Formula; Space group; Case; Theory; Remark; Result
YTaRh2 intermetallic; P4/mmm; -; r2SCAN meta-GGA; -; "field gradient Vzz (Rh) -9.97 ×10²¹ V/m²; field gradient's asymmetry (Rh) 0.00"
film of Cu(111) (Fm-3m) on RaF2(111) (Fm-3m); -; -; r²SCAN+rVV10; this method failed a lab check: work of separation; work of separation 0.592 J/m²
lanthanum beryllium vanadium sulfide La3BeVS7; P6_3; -; r2SCAN meta-GGA; -; "mean phonon frequency (La) 103 cm-1; mean phonon frequency (Be) 455 cm-1; mean phonon frequency (V) 206 cm-1; mean phonon frequency (S) 227 cm-1"
niobium gallium silicide NbGaSi; Cmcm; (010)-oriented surface; the study of adsorption in HSE06 (starting from r²SCAN's structures); -; adsorption energy of O by HSE06 -0.11 eV
K4Ac3PuO8; R-3m; -; r²SCAN+U; -; net magnetic moment 0.31 μB per atom
AgZn2; Cm; -; r2SCAN meta-GGA; -; "plasma frequency 8.19 eV; rms Fermi velocity 12.8 ×10⁵ m/s; resistivity times mean free path 9.77 ×10⁻¹⁶ Ω m²; lowest plasma frequency 7.71 eV; highest plasma frequency 8.51 eV; resistivity times mean free path along best axis 9.03 ×10⁻¹⁶ Ω m²"
NiO; Fm-3m; -; r²SCAN+U; -; "magnetisation 0.00 T; lead of parallel spins over the best other order -110 meV per magnetic atom"
Sr2MgGe2O7 melilite (101) surface; -; outermost layer O (out of GeO), subsurface Sr, O, O, Ge (out of GeO) and O, from the bulk band edges; r2SCAN meta-GGA; -; surface ionization energy 6.53 eV
dysprosium copper sulfide DyCuS2; Pnma; -; r2SCAN meta-GGA; -; "field gradient Vzz (Cu) -2.98 ×10²¹ V/m²; field gradient's asymmetry (Cu) 0.02; quadrupole coupling size (Cu) 15.9 MHz; highest NQR line (Cu) 7.93 MHz"
La5Rh4 intermetallic; Pnma; (010)-oriented surface, outermost layer Rh, subsurface La; r2SCAN meta-GGA; -; outer atoms move out from slab middle (Rh) -0.50 Å
Co3Sn2 intermetallic; R-3m; -; r²SCAN with spin–orbit coupling; -; spin magnetisation 0.68 T
yttrium carbide Y4C5; Pbam; (100)-oriented surface, outermost layer Y, subsurface C; r2SCAN meta-GGA; -; work function 3.39 eV
Zr4Al2CN; P-3m1; -; r2SCAN meta-GGA; -; "field gradient Vzz (Al) -5.14 ×10²¹ V/m²; field gradient's asymmetry (Al) 0.00; quadrupole coupling size (Al) 18.2 MHz; highest NQR line (Al) 5.47 MHz; field gradient Vzz (C) 0.31 ×10²¹ V/m²; field gradient's asymmetry (C) 0.00"
Ni6Cu3Al intermetallic; P2_1/m; -; r2SCAN meta-GGA; -; "nearest neighbours (Ni–Ni) 2.41 Å; nearest neighbours (Ni–Al) 2.42 Å; nearest neighbours (Ni–Cu) 2.46 Å"
dysprosium cobalt silicide DyCoSi2; Cmcm; -; r2SCAN meta-GGA; -; "mean Bader basin volume (Dy) 15.7 Å³; mean Bader basin volume (Co) 14.7 Å³; mean Bader basin volume (Si) 16.8 Å³"
Fm-3m ZrC(100) on Pm-3m MgAu(100); -; -; r²SCAN+rVV10; -; "work of separation 2.64 J/m²; shortest distance across 2.19 Å; contact potential -0.91 eV"
barium bismuth niobium oxide Ba2BiNbO6; C2/m; -; r²SCAN shifted to the HSE06 gap with spin–orbit coupling; -; "refractive index at long wavelengths 2.30; electronic permittivity 5.30; refractive index at 589 nm 2.43; birefringence at long wavelengths 0.018; birefringence at 589 nm 0.012; Abbe number 11"
yttrium bismuth molybdenum oxide YBiMoO6; P-31c; -; r2SCAN meta-GGA; -; distance to the next valence band 1.02 eV
potassium hexafluoroniobate(V) (KNbF6); P4_2/mcm; -; HSE06 hybrid DFT; -; "electronic permittivity 2.00; refractive index 1.41; birefringence 0.007; reflectance below the gap 0.029; electronic polarisability 7.98 Å³ per formula unit"
CuNbPtS4; I-4; (110) surface; r2SCAN meta-GGA; may be polar; surface energy 0.62 J/m²
HoCu3Mn4O12; Im-3; -; r²SCAN+U; -; "electrons per atom (filled shells, O 2p) 5.0; band centre from the Fermi level (filled shells, O 2p) -4.29 eV"
gadolinium yttrium oxide Gd11Y5O24; C2; -; r2SCAN meta-GGA; -; calculated least direct gap 4.16 eV
PdNiSn4 intermetallic; P4/mmm; 6 GPa; r2SCAN meta-GGA; without LO-TO splitting; highest zone-center phonon frequency 197 cm⁻¹
silver copper fluoride Ag4Cu2F9; C2/c; -; r²SCAN+U; -; "electrons per atom (filled shells, Ag 4d) 9.8; band centre from the Fermi level (filled shells, Ag 4d) -1.53 eV; electrons per atom (filled shells, Cu 3d) 9.1; band centre from the Fermi level (filled shells, Cu 3d) -3.69 eV; electrons per atom (filled shells, F 2p) 5.7; band centre from the Fermi level (filled shells, F 2p) -3.94 eV"